crystal, symmetry, functional, result
B2 K3 O6 Pu1, "C2/m, No. 12", r²SCAN, energy above the convex hull 0.0 meV per atom; cohesive energy of the solid 5.51 eV per atom; density 4.33 g/cm^3; spin-orbit-corrected formation energy per atom -2.569 eV per atom
Ba3Si5, Cmcm, r²SCAN, mean Bader charge on barium atoms 1.21 e; mean Bader charge on silicon atoms -0.72 e